compound & space group & functional & result \\
\hline
tetragonal LaPtIn4Ga2 & P4/mmm & DFT-PBEsol & unit cell volume 178.6 Å³; number of formula units Z 1; volume per atom 22.32 Å³ \\
rhombohedral SrGa2N2 & R-3m & DFT-r2SCAN & unit cell volume (hexagonal axes) 215.5 Å³; number of formula units Z 3; volume per atom 14.37 Å³ \\
tetragonal Mo4Sn & P4/nmm & DFT-r2SCAN & unit cell volume (10 atoms) 175.6 Å³ \\
Ru2TiAl3 & Pmmm & PET-OMat-S (machine-learned potential) & unit cell volume (12 atoms) 173.5 Å³ \\
orthorhombic B3P2Sb & Cmc21 & DFT-r2SCAN & unit cell volume 326.8 Å³; number of atoms in the cell 24 \\
Zr3Sn & P63/mmc & DFT (LDA) & unit cell volume 168.0 Å³; number of formula units Z 2 \\
rhombohedral Sr2Ca2Pd15 & R-3m & DFT-r2SCAN & unit cell volume (hexagonal axes, 57 atoms) 1033 Å³ \\
rhombohedral Be2Cd3S3Se2 & R3m & DFT-PBEsol & unit cell volume (hexagonal axes) 644.2 Å³; number of formula units Z 3 \\